At the GGA-PBEsol level, SrRuO3 (I4/mcm) shows a unit cell volume (20 atoms) of 237.5 Å³.
According to HSE, Cu2InAlS2Se2 (C2) has a unit cell volume of 346.6 Å³ and a number of atoms in the cell of 16.
At the HSE level, HfLiSe2 (P-3m1) shows a unit cell volume of 78.53 Å³ and a number of formula units Z of 1.
According to optB88-vdW, carbon dioxide (P42/mnm) has a unit cell volume (Z = 2) of 82.27 Å³.
According to PET-OMat-S (machine-learned potential), Ba2Zr2V3O12 (R-3) has a unit cell volume (hexagonal axes) of 742.2 Å³ and a number of formula units Z of 3.
At the HSE level, Ba3S6Tm2 (I4/mmm) shows a unit cell volume (Z = 2) of 651.6 Å³ and a volume per atom of 29.62 Å³.
At the PBE+D3(BJ) level, Cl8HfV (P2) shows a unit cell volume (10 atoms) of 255.9 Å³.
According to GGA-PBEsol, BeCd3SeTe3 (Pmm2) has a unit cell volume (Z = 1) of 234.1 Å³.
According to PET-OMat-S (machine-learned potential), TaGeSi (Cmmm) has a unit cell volume of 187.3 Å³, a number of formula units Z of 4 and a volume per atom of 15.60 Å³.
At the r²SCAN level, HfZn2Al (P4/mmm) shows a unit cell volume of 64.44 Å³, a number of formula units Z of 1 and a volume per atom of 16.11 Å³.
At the SevenNet-l3i5 (machine-learned potential) level, Cu3NiV4 (Fmm2) shows a unit cell volume (Z = 4) of 390.2 Å³ and a volume per atom of 12.19 Å³.
According to r²SCAN, Rb3(O2)F5 (Cc) has a unit cell volume of 900.0 Å³ and a number of formula units Z of 4.